Calculated properties

| compound | symmetry | case | method | result |
|---|---|---|---|---|
| monoclinic Ga5Te6Cl3 | Pm, No. 6 | - | r2SCAN+rVV10 | electron effective mass 0.44 m_e |
| orthorhombic Mn2Ba2O5 | Cmcm, No. 63 | transition: Néel | r2SCAN+U fit to orders, mean field | MFA antiferromagnetic transition temperature T_N by energy-mapping analysis 828 K |